Computed values

K2NaMnH6 in Fm-3m by DFT-r2SCAN → volume of the unit cell 511.6 Å³, number of atoms in the cell 40, volume per atom 12.79 Å³
Ta4SiS2 in I4/mcm by DFT-r2SCAN → cell volume V 463.7 Å³, number of formula units Z 4, volume per atom 16.56 Å³